{"compound": "SiC (carborundum)", "space_group": "Pbca, no. 61", "method": "HSE06 hybrid DFT", "formation energy [eV/atom]": -0.24, "lab value": "SiC (3C, F-43m): formation enthalpy = -62.7 kJ/mol (298 K)"}
{"compound": "V9Fe4B2", "space_group": "Cmmm, no. 65", "method": "r2SCAN meta-GGA", "formation energy [eV/atom]": -0.28}
{"compound": "ordered Hf0.5Zr0.5Pd2Ga", "space_group": "P-6m2, no. 187", "method": "r2SCAN meta-GGA", "formation energy [eV/atom]": -0.77}
{"compound": "Cu2MnTi2O8", "space_group": "C2, no. 5", "method": "r2SCAN+U", "formation energy [eV/atom]": -2.12}
{"compound": "ordered In0.05Ga0.9Al0.05N", "space_group": "Pmm2, no. 25", "method": "r2SCAN meta-GGA", "formation energy [eV/atom]": -0.66}
{"compound": "Zn9Ga4Te11", "space_group": "Pm, no. 6", "method": "r2SCAN+rVV10", "formation energy [eV/atom]": -0.45}
{"compound": "MgV2Se4", "space_group": "Fd-3m", "method": "mBEEF", "remark": "doubtful: it includes the strain energy of another functional's geometry", "formation energy [eV/atom]": -0.98}
{"compound": "Pt5Cu", "space_group": "P-62m, no. 189", "method": "optB88-vdW", "formation energy [eV/atom]": 0.01}
{"compound": "Cr3Pd13", "space_group": "Amm2", "method": "r2SCAN meta-GGA", "formation energy [eV/atom]": -0.11}
{"compound": "LaO2", "space_group": "C2/m, no. 12", "method": "HSE06 hybrid DFT", "remark": "doubtful: it includes the strain energy of another functional's geometry", "formation energy [eV/atom]": -3.06}
{"compound": "Bi2Hg3S2Cl8", "space_group": "C2/m, no. 12", "method": "r2SCAN+rVV10", "formation energy [eV/atom]": -0.94}
{"compound": "K5AtO6", "space_group": "C2/m, no. 12", "method": "r2SCAN meta-GGA", "formation energy [eV/atom]": -1.28}
{"compound": "YCoAl2", "space_group": "Cmcm, no. 63", "method": "r2SCAN meta-GGA", "formation energy [eV/atom]": -0.49}
{"compound": "TaVCN", "space_group": "R-3m, no. 166", "method": "AM05", "remark": "doubtful: it includes the strain energy of another functional's geometry", "formation energy [eV/atom]": -0.92}
{"compound": "W2Al2S3O5", "space_group": "P1, no. 1", "method": "DFT (PBEsol)", "formation energy [eV/atom]": -1.59}
{"compound": "MgGaAlTe4", "space_group": "I-4, no. 82", "method": "r2SCAN meta-GGA", "formation energy [eV/atom]": -0.66}